Calculated properties

1. GaGeTe/SnS heterobilayer: r²SCAN+rVV10 interlayer adhesion energy 16.32 meV/Å^2, interlayer distance d 3.58 Å
2. WTeSe/GeSe heterobilayer: r²SCAN+rVV10 interlayer adhesion energy 19.62 meV/Å^2, interlayer distance d 3.35 Å, interface dipole potential step -0.041 eV